Simulation summary

Within DFT (r2SCAN), Co7Ga3 (C2/m) is found to have an elongation of the Wulff shape of 1.02, a flatness of the minimum-surface-energy crystal shape of 1.028, a Wulff-shape surface energy Σγ_hkl A_hkl/ΣA_hkl of 1.93 J m⁻², a ΔE_f (5 nm particle) of 0.070 eV/atom and an equilibrium crystal shape (ECS) sphericity Ψ of 0.93.

Within DFT (r2SCAN), RbBiO2 (No. 15) is found to have an elongation of the Wulff shape of 1.43, a flatness of the minimum-surface-energy crystal shape of 1.54, a dominant facet family's share of the equilibrium crystal shape (ECS) area of 32 %, a Wulff-shape surface energy Σγ_hkl A_hkl/ΣA_hkl of 0.26 J m⁻², a ΔE_f (5 nm particle) of -1.415 eV/atom and an equilibrium crystal shape (ECS) sphericity Ψ of 0.858.

Within DFT (r2SCAN), YMgO (No. 64) is found to have an elongation of the Wulff shape of 1.02, a flatness of the minimum-surface-energy crystal shape of 1.16, a Wulff-shape surface energy Σγ_hkl A_hkl/ΣA_hkl of 0.84 J m⁻² and a ΔE_f (5 nm particle) of -1.981 eV/atom.

mitrofanovite Pt3Te4 was studied in r2SCAN+D4, where its elongation of the Wulff shape equals 1, its flatness of the minimum-surface-energy crystal shape equals 2.97, its dominant facet family's share of the equilibrium crystal shape (ECS) area equals 52 %, its Wulff-shape surface energy Σγ_hkl A_hkl/ΣA_hkl equals 0.55 J m⁻², its ΔE_f (5 nm particle) equals -0.287 eV/atom and its equilibrium crystal shape (ECS) sphericity Ψ equals 0.77.

Within r2SCAN+rVV10, MgSb2 (Immm) is found to have an elongation of the Wulff shape of 1.11, a flatness of the minimum-surface-energy crystal shape of 1.067, a dominant facet family's share of the equilibrium crystal shape (ECS) area of 38 %, a Wulff-shape surface energy Σγ_hkl A_hkl/ΣA_hkl of 0.44 J m⁻² and a ΔE_f (5 nm particle) of -0.041 eV/atom.

GdGa (No. 63) was studied in DFT (r2SCAN), where its elongation of the Wulff shape equals 1.04, its flatness of the minimum-surface-energy crystal shape equals 1.25, its dominant facet family's share of the equilibrium crystal shape (ECS) area equals 47 %, its Wulff-shape surface energy Σγ_hkl A_hkl/ΣA_hkl equals 1.039 J m⁻², its ΔE_f (5 nm particle) equals -0.493 eV/atom and its equilibrium crystal shape (ECS) sphericity Ψ equals 0.90.